{"formula": "V4C2N", "sg": "P6_3/mmc", "xc": "r2SCAN meta-GGA", "volume of the conventional unit cell [Å³]": 134.3, "number of atoms in the cell": 14, "volume per atom [Å³]": 9.590}